Simulation summary

At the HSE level, In5Ga2P5As2 in R3m, rhombohedral (-1.5% biaxial strain parallel to (0001)) shows a lowest Γ-point phonon frequency excluding acoustic modes (imaginary reported as negative) of 31.44 cm^-1.

At the MACE-MPA-0 (machine-learned potential) level, InSbSe2 in P4/mmm, tetragonal shows a lowest Γ-point phonon frequency excluding acoustic modes (imaginary reported as negative) of -80.62 cm^-1.

According to r²SCAN, Pt3CuAl2 in P3m1, trigonal has a lowest Γ-point phonon frequency excluding acoustic modes (imaginary reported as negative) of 33.43 cm^-1.

At the GGA-PBEsol level, CsAlF4 in P4/mmm, tetragonal shows a lowest Γ-point phonon frequency excluding acoustic modes (imaginary reported as negative) of 80.15 cm^-1.

According to GGA-PBEsol, Ga6P5Sb in P3m1 has a lowest Γ-point phonon frequency excluding acoustic modes (imaginary reported as negative) of 35.62 cm^-1, a mean κ_lat (T = 300 K) of 22.48 W/(m K), a κ_lat ⊥ c at room temperature of 29.01 W/(m K) and a direction-averaged lattice contribution to the thermal conductivity at room temperature with every element isotopically pure of 23.44 W/(m K).

According to r²SCAN, rock-salt YN in Fm-3m, cubic ((001) in-plane biaxial strain of +1.5%, no out-of-plane cell relaxation) has a lowest Γ-point phonon frequency excluding acoustic modes (imaginary reported as negative) of 152.1 cm^-1.

According to GGA-PBEsol, In3N2P in P3m1, trigonal (under uniaxial strain of +3% in the [11-20] direction, other dimensions fixed) has a lowest Γ-point phonon frequency excluding acoustic modes (imaginary reported as negative) of 35.90 cm^-1.

According to GGA-PBEsol, Ba2MgCd3Ge4 in C222, orthorhombic (+0.5% biaxial strain parallel to (001)) has a lowest Γ-point phonon frequency excluding acoustic modes (imaginary reported as negative) of 31.16 cm^-1.

According to r²SCAN, Pb2FeWO6 in Fm-3m has a lowest Γ-point phonon frequency excluding acoustic modes (imaginary reported as negative) of -115.4 cm^-1.

At the SevenNet-l3i5 (machine-learned potential) level, CaBiS2Cl in C2/m shows a lowest Γ-point phonon frequency excluding acoustic modes (imaginary reported as negative) of 26.71 cm^-1.

At the r²SCAN level, VFe3 in Pm-3m, cubic (uniaxial strain ε = -0.5% along [111]) (remark: doubtful) shows a lowest Γ-point phonon frequency excluding acoustic modes (imaginary reported as negative) of 169.0 cm^-1.

At the EAM (force field) level, Pt5Pd in Cmmm shows a lowest Γ-point phonon frequency excluding acoustic modes (imaginary reported as negative) of 88.22 cm^-1.

According to GGA-PBEsol, CaYPt2 in P4/mmm, tetragonal has a lowest Γ-point phonon frequency excluding acoustic modes (imaginary reported as negative) of 74.09 cm^-1.

According to PET-OMAD-S (machine-learned potential), PbGe8C in R3m, rhombohedral has a lowest Γ-point phonon frequency excluding acoustic modes (imaginary reported as negative) of 18.06 cm^-1.

According to GGA-PBEsol, Sr2ScNbO6 in Fm-3m, cubic (lattice fixed to that of Sr2AlNbO6) has a lowest Γ-point phonon frequency excluding acoustic modes (imaginary reported as negative) of -207.1 cm^-1, an average high-frequency dielectric constant of 4.969, a polarization-averaged long-wavelength refractive index of 2.229 and a birefringence Δn (n_e − n_o) of 0.000.

At the HSE level, SrAlF6 in Fm-3m, cubic ((001) in-plane biaxial strain of +3.6%, no out-of-plane cell relaxation) shows a lowest Γ-point phonon frequency excluding acoustic modes (imaginary reported as negative) of 51.49 cm^-1.

At the HSE level, MgSc2Fe in P4/mmm, tetragonal (+1% biaxial strain parallel to (001)) shows a lowest Γ-point phonon frequency excluding acoustic modes (imaginary reported as negative) of 160.9 cm^-1.

According to HSE, Mg4Sb2O in I4/mmm, tetragonal has a lowest Γ-point phonon frequency excluding acoustic modes (imaginary reported as negative) of 90.12 cm^-1.

At the PET-OMat-S (machine-learned potential) level, Mo2CuNi in Pmm2, orthorhombic shows a lowest Γ-point phonon frequency excluding acoustic modes (imaginary reported as negative) of 46.79 cm^-1.

At the SevenNet-0 (machine-learned potential) level, Ag2InO4 in I41/a, tetragonal shows a lowest Γ-point phonon frequency excluding acoustic modes (imaginary reported as negative) of 95.93 cm^-1.

At the r²SCAN level, Ga4AlN2As3 in R3m, rhombohedral (+0.5% biaxial strain parallel to (0001)) shows a lowest Γ-point phonon frequency excluding acoustic modes (imaginary reported as negative) of 49.86 cm^-1.

According to r2SCAN+rVV10, Cu2CrS4 in P-42m has a lowest Γ-point phonon frequency excluding acoustic modes (imaginary reported as negative) of 96.82 cm^-1.

At the MACE-MPA-0 (machine-learned potential) level, PtAg8 in I4/mmm, tetragonal shows a lowest Γ-point phonon frequency excluding acoustic modes (imaginary reported as negative) of 79.02 cm^-1.

At the PET-OMAD-S+D3(BJ) (machine-learned potential) level, KNa2SbSeS3 in Cm, monoclinic shows a lowest Γ-point phonon frequency excluding acoustic modes (imaginary reported as negative) of 64.02 cm^-1.